{"formula": "ZrNiRhZn", "sg": "I-4m2", "xc": "DFT-r2SCAN", "unscreened plasma energy of free electrons [eV]": 4.61, "least unscreened plasma energy over polarisations [eV]": 2.72, "lowest plasmon [eV]": 14.54, "sunlight absorbed by an opaque piece [%]": 42, "daylight through a 10 nm film [%]": 24, "width of hyperbolic range [eV]": 0.00}
{"formula": "Sc2MgPd", "sg": "P4/mmm", "xc": "DFT-r2SCAN", "unscreened plasma energy of free electrons [eV]": 4.21, "least unscreened plasma energy over polarisations [eV]": 3.62, "lowest plasmon [eV]": 11.65, "plasmonic quality −ε1/ε2 at 633 nm": 0.44, "sunlight absorbed by an opaque piece [%]": 41, "daylight through a 10 nm film [%]": 40}
{"formula": "ScMgCu4Al2", "sg": "P4/mmm", "xc": "DFT-r2SCAN", "unscreened plasma energy of free electrons [eV]": 5.01, "least unscreened plasma energy over polarisations [eV]": 4.47, "lowest plasmon [eV]": 14.63, "plasmonic quality −ε1/ε2 at 633 nm": 0.30, "sunlight absorbed by an opaque piece [%]": 36, "daylight through a 10 nm film [%]": 24}
{"formula": "Ba2In6Ga3", "sg": "P-62m", "xc": "DFT-r2SCAN", "unscreened plasma energy of free electrons [eV]": 2.89, "least unscreened plasma energy over polarisations [eV]": 2.51, "lowest plasmon [eV]": 10.85, "plasmonic quality −ε1/ε2 at 633 nm": 0.07, "sunlight absorbed by an opaque piece [%]": 36, "daylight through a 10 nm film [%]": 14}
{"formula": "Pt3AgB", "sg": "C2/m", "xc": "DFT-r2SCAN", "unscreened plasma energy of free electrons [eV]": 5.40, "least unscreened plasma energy over polarisations [eV]": 5.10, "lowest plasmon [eV]": 22.03, "plasmonic quality −ε1/ε2 at 633 nm": 0.47, "sunlight absorbed by an opaque piece [%]": 36, "daylight through a 10 nm film [%]": 30}
{"formula": "CaBi", "sg": "C2/m", "xc": "r2SCAN+rVV10", "unscreened plasma energy of free electrons [eV]": 2.58, "least unscreened plasma energy over polarisations [eV]": 1.40, "lowest plasmon [eV]": 11.11, "sunlight absorbed by an opaque piece [%]": 59, "daylight through a 10 nm film [%]": 26, "width of hyperbolic range [eV]": 0.16}
{"formula": "ScZrC", "sg": "C2/m", "xc": "DFT-r2SCAN", "unscreened plasma energy of free electrons [eV]": 3.07, "least unscreened plasma energy over polarisations [eV]": 1.76, "lowest plasmon [eV]": 15.46, "sunlight absorbed by an opaque piece [%]": 53, "daylight through a 10 nm film [%]": 45, "width of hyperbolic range [eV]": 0.00}
{"formula": "Ba2Mg6In", "sg": "C2/m", "xc": "DFT-r2SCAN", "unscreened plasma energy of free electrons [eV]": 3.35, "least unscreened plasma energy over polarisations [eV]": 3.27, "lowest plasmon [eV]": 9.52, "plasmonic quality −ε1/ε2 at 633 nm": 0.63, "sunlight absorbed by an opaque piece [%]": 32, "daylight through a 10 nm film [%]": 29}